Computed values

Formula  Space group  System  Functional  Result
tetragonal Ba2F5Ga3O16Te6  P4/mbm, tetragonal  -  r²SCAN  volume per atom 14.7 Å³/atom
rhombohedral Al2HgLi8  R-3m, rhombohedral  -  r²SCAN  daylight transmittance of a 10 nm film 67 %; spectral width of the indefinite-permittivity range 0.00 eV; mean imaginary part of the interband dielectric function from 800 to 2500 nm 29
monoclinic CaSc2Te4  P2/m, monoclinic  at T = 300 K  r2SCAN+rVV10  lattice thermal conductivity (k_L) 4.5 W m⁻¹ K⁻¹; κ_L (isotopically pure) 4.6 W m⁻¹ K⁻¹; κ_L at 100 nm grain size 3.2 W m⁻¹ K⁻¹; lattice thermal diffusivity 3.5 mm²/s; isochoric volumetric heat capacity 1.28 MJ/(m³ K); heat-capacity-weighted phonon–phonon linewidth in per cent of frequency 1.6
orthorhombic Co4Fe4O23Sr8  Imm2, orthorhombic  -  HSE06  calculated bandgap E_g for a single spin orientation 1.22 eV